Calculated properties

Within r2SCAN meta-GGA, Ca4CuZn3 (Pmm2) is found to have a modulus of rigidity (G) of 15.8 GPa, a Young's modulus of 41.3 GPa, a Poisson ratio (ν) of 0.31, a ρ_calc of 3.41 g/cm3, a bulk modulus (K) of 35.5 GPa and an elastic anisotropy (universal index) of 0.73.